We ran HSE06 with spin–orbit coupling on electrons as charge carriers in Ba₂Sr(AsO₄)₂ [R3̄m] and found that its S (600 K, doping 1e+18 cm⁻³) is -469 μV K⁻¹, its S (600 K, doping 1e+19 cm⁻³) is -274 μV K⁻¹ and its S (600 K, doping 1e+20 cm⁻³) is -107 μV K⁻¹.